Computed values

Formula, Symmetry, System, Functional, Remark, Result, experiment
cubic strontium titanium trioxide, -, substitutional tantalum on the strontium site (TaSr), DD-RSH-CAM, "The perfect crystal gains by a distortion that a defect or a carrier set off in another calculation, so it is probably unstable at 0 K, and these numbers are for the undistorted form", (3+/2+) charge transition level above the VBM 3.64 eV; (3+/2+) charge transition level below the CBM 0.63 eV, -
B11 TiAg, P4/nmm, at 600 K, DFT (r2SCAN), -, "κ-weighted median phonon group velocity for transport along the least conductive direction 1.9 km/s; median phonon lifetime (heat-carrying modes, minimum-κ direction) 4.9 ps", -
scheelite-type CaZnF4 (112), -, -, r²SCAN+rVV10, -, surface energy σ 0.73 J/m², -
CaNi8F24, Pm-3, "wavelength: 555, thickness: 200", DFT (r2SCAN), -, polarised reflectance contrast ΔR at 555 nm 0 points, -
NH4ZnBP2O8, P-1, -, DFT (r2SCAN), -, minimum nitrogen–hydrogen bond distance d_min 1.02 Å; minimum boron–oxygen bond distance d_min 1.46 Å; minimum phosphorus–oxygen bond distance d_min 1.51 Å; minimum zinc–oxygen bond distance d_min 1.93 Å, -
V4O7, P-1, -, DFT (r2SCAN), -, formation energy -2.69 eV/atom, formation enthalpy = -631 kcal/mol (298 K)
SnP3 (tin triphosphide), R-3m, holes in the valence band, r²SCAN+SOC, "The undoped crystal's own electrons and holes change the coefficient by 10 μV/K or more up to 10²¹ per cm³ at 300 K, up to 10²¹ at 600 K and up to 10²¹ at 900 K, and the second set's often at heavier doping and lower temperature too. Those values hang on the overlap, and on giving electrons and holes the same relaxation time. r2SCAN can close a real gap. HSE06 gives these bands no gap", S at carrier concentration 1e+18 cm⁻³ and T = 900 K 9 uV/K; S at carrier concentration 1e+19 cm⁻³ and T = 900 K 9 uV/K; S at carrier concentration 1e+20 cm⁻³ and T = 900 K 9 uV/K; S at carrier concentration 1e+21 cm⁻³ and T = 900 K 6 uV/K, -
Li2TeF6, P-31m, -, DFT (LDA), without LO-TO splitting, ω_max(Γ) 536 cm⁻¹, -
Ni3Pd3Cd2, P-3m1, 2 + 2 superlattice, hybrid DFT (HSE06), "doubtful: the run may have ended in a false, metastable or unconverged electronic or spin state", total magnetic moment per atom 0.32 Bohr magnetons per atom, -
VB2O4, C2/c, -, r²SCAN+U, -, conduction-band effective mass 5.00 m0, -
PbTiO3 (lead(II) titanate), Imma, -, DFT (r2SCAN), -, formation energy -2.52 eV/atom, "PbTiO3 (macedonite, P4mm): formation enthalpy = -1198.7 kJ/mol, or -2.4847 eV/atom (298.15 K)"
C8H2F4Se4, C2/m, at 4.5 GPa, r²SCAN+D3(BJ), doubtful, hole effective mass (harmonic mean over directions) 2.952 m0, -
RbSrGeCl5, C2/c, -, r²SCAN+rVV10, -, effective hole mass along a direction tilted 8° from the normal to the b–c plane 1.3 m0; hole band mass in a direction inclined at 8° to [001] 8.3 m0; effective hole mass parallel to b 13 m0, -
NbBS, P-3m1, -, r²SCAN+rVV10, -, layer thickness d (between outermost atomic centres) 6.44 Å; strain ε of the layer when freed from the bulk 0.0 %; bulk interlayer spacing 9.53 Å; shortest interlayer contact 3.60 Å, -
LaSc2Au4Al, R-3m, -, DFT (r2SCAN), -, calculated Eg (with SOC) 0.00 eV, -
Ca8Bi5Te, I-4, -, r²SCAN+rVV10, 35% if the elements aren't told apart, dominant facet family's share of the equilibrium crystal shape (ECS) area 15 %, -
HgCd2SeS2, Cmc2_1, substitutional indium on the cadmium site (InCd), r²SCAN+rVV10 with HSE06 band edges, -, (+/0) charge transition level above the VBM 1.38 eV; donor ionization energy (+/0) 0.01 eV, -
BaGa2O3S, Imm2, holes in the valence band, HSE06+SOC, "The holes are so heavy that they may hop rather than move in bands, which the calculation assumes", S at carrier concentration 1e+18 cm⁻³ and T = 900 K 810 uV/K; S at carrier concentration 1e+19 cm⁻³ and T = 900 K 611 uV/K; S at carrier concentration 1e+20 cm⁻³ and T = 900 K 413 uV/K; S at carrier concentration 1e+21 cm⁻³ and T = 900 K 215 uV/K, -
ScHfB4, P6/mmm, -, DFT (r2SCAN), -, bulk modulus B 224 GPa, -
Pd5Al2Si, Pbam, -, DFT (r2SCAN), -, volume-normalized absorption cross section of a small nanosphere in water (400–700 nm) 23 μm²/μm³; volume-normalized absorption cross section of a small nanosphere in water (700–1350 nm) 5.5 μm²/μm³, -
Y4Zr3Ta4C8, C2/m, -, DFT (r2SCAN), -, shear modulus 94 GPa; modulus of elasticity 228 GPa, -
Ca2Ir12Si7, P-6, -, DFT (r2SCAN), -, bare Drude plasma energy 1.57 eV; minimum unscreened ħω_p over polarizations 1.06 eV; lowest bulk plasmon energy 21.74 eV; absorptance averaged over the solar spectrum in the opaque limit 45 %; visible light transmission (VLT) through a 10 nm film 22 %; hyperbolic bandwidth 0.00 eV, -
HoTa7O19, P-6c2, -, GW (G0W0@HSE06), 4f levels left out, calculated E_gap 5.50 eV, -
Sr4O(SeO3)Se2, Pm, "missing oxygen atom (VO), site 1a at 0.88 0 0.59, in the growth that favours it most", r²SCAN with HSE06 band edges, further charges may be stable, formation energy in the -4 charge state with the Fermi level at the valence band maximum 9.08 eV, -